First-principles data

We ran r2SCAN+D4 on Cs2AgAs [Cmcm, orthorhombic] and found that its calculated direct gap Eg,dir is 1.303 eV.
We ran r2SCAN meta-GGA on Sr2PtH6 [Cmce, orthorhombic] (at T = 300 K) and found that its lattice thermal conductivity κL of an individual 100 nm crystallite along the a axis is 1.5 W/mK, its intragranular κ_lat along the b axis (grain size 100 nm) is 1.9 W/mK and its κL along c in a single 100 nm grain is 2.0 W/mK.
We ran r2SCAN+rVV10 on K3Ta2AsSe11 [Cc, monoclinic] and found that its EFG Vzz (As) is -17.1 ×10²¹ V/m², its asymmetry parameter of the electric field gradient at As is 0.57, its unsigned quadrupole coupling constant (QCC) of As is 128 MHz and its maximum arsenic nuclear quadrupole resonance (NQR) frequency is 67.6 MHz.
When Cu2Ag2Zn [I4/mmm, tetragonal] (lattice fixed to that of Pd2Ag2Zn) is calculated with DFT (PBEsol), the electronic density of states near the Fermi level (within about 0.2 eV) is 0.296 states/eV per atom.